Calculated properties

Co3Ga2Mg [P4/mmm] by r²SCAN => Drude plasma energy ħΩ_p 3.38 eV, RMS Fermi velocity 3.85 ×10⁵ m/s, ρλ 17.5 ×10⁻¹⁶ Ω m², minimum plasma frequency 2.99 eV, plasma frequency along the direction where it is highest 3.56 eV, resistivity × MFP along the best axis 16.1 ×10⁻¹⁶ Ω m²